First-principles data

SrCaMgP2 (Cmc2_1, orthorhombic) was studied in Boltzmann equation in r2SCAN+rVV10, where its coherence fraction κ_C/(κ_P + κ_C) at 300 K from r2SCAN BTE calculations equals 4.46 %, its ratio of maximum to minimum directional lattice thermal conductivity at 300 K from the Boltzmann transport equation with the r2SCAN functional equals 1.71, its lowest directional κ_L at 300 K (r2SCAN, phonon BTE) equals 2.59 W/(m K), its mean phonon Γ/ω at 300 K (r2SCAN BTE) equals 1.60 % and its mean phonon thermal conductivity κ_ph at 300 K calculated using r2SCAN with van der Waals corrections equals 3.45 W/(m K).